First-principles data

Crystal; Space group; Theory; Remark; ΔE_mix vs. Cmcm MnSO₄ and Cmcm MnSeO₄ [meV atom⁻¹]
Mn₂SeSO₈; Amm2; PBEsol0; doubtful: it includes the strain energy of another functional's geometry; 5.664